First-principles data

r2SCAN with spin–orbit coupling run on TmCuPb (P6_3mc, hexagonal), conduction electrons (remark: The undoped crystal's own electrons and holes change the coefficient by 10 μV/K or more up to 10²¹ per cm³ at 300 K, up to 10²¹ at 600 K and up to 10²¹ at 900 K, and the second set's often at heavier doping and lower temperature too. Those values hang on the overlap, and on giving electrons and holes the same relaxation time. r2SCAN can close a real gap. In the DFT code and without spin-orbit coupling, HSE06 gives these bands no gap) finished: thermoelectric power at 300 K and a carrier density of 1e+18 cm⁻³ = -14 μV/K, thermoelectric power at 300 K and a carrier density of 1e+19 cm⁻³ = -14 μV/K, thermoelectric power at 300 K and a carrier density of 1e+20 cm⁻³ = -14 μV/K, thermoelectric power at 300 K and a carrier density of 1e+21 cm⁻³ = -13 μV/K